DFT results

Crystal  Space group  Case  Theory  Remark  Result
Mg₅MnCl₁₂  #12  -  r²SCAN+U+rVV10  -  electron mass parallel to the b-axis 3.6 m_0; me*[100] 3.6 m_0
Ra₂In₂O₅  #46  v(O), 8c (0.01, 0.75, 0.25)  r²SCAN with HSE06 band edges  further charges may be stable  transition level ε(2+/+) measured from the VBM 1.83 eV; transition level ε(2+/+) measured down from the CBM 0.06 eV
CeTe₃  #63  -  r²SCAN+rVV10  -  size of the spin moment per cerium atom with spin-orbit interaction included 0.86 μ_B; total spin mag. moment incl. SO coupling 0.84 μB per formula unit
ScMg₂Rh₄In  #123  -  r²SCAN  -  unscreened plasma frequency 4.95 eV; root mean square (RMS) electron velocity on the Fermi surface 6.37 ×10⁵ m/s; bulk resistivity × electron mean free path 13.4 ×10⁻¹⁶ Ω m²; min. plasma freq. 4.65 eV; largest principal plasma frequency 5.10 eV; electrical resistivity times electron mean free path (ρ·λ) for transport along the best axis 12.8 ×10⁻¹⁶ Ω m²